Within r²SCAN, Y₂Cu₄AlSi₃ (P4̄m2, No. 115) is found to have an energy above hull (E_hull) of 10 meV per atom, a cohesive energy of the solid of 4.74 eV/atom, a DOS(E_F) of 0.29 per eV per atom, an unenhanced Sommerfeld coefficient γ of 6.8 mJ/(mol K²) and a mass per unit volume of 5.70 g cm⁻³.